## hexagonal NaSrPO$_4$ (P6$_1$, hexagonal)
DFT-HSE06 results
computed least direct gap: 6.36 eV